Calculated properties

r²SCAN+U run on YTiO3 in Cc finished: unit cell volume (Z = 12) = 765.6 Å³